DFT results

rutile SnO2 in No. 136 by r2SCAN meta-GGA -> hole Fröhlich coupling constant 2.6, Fröhlich α for electrons 1.0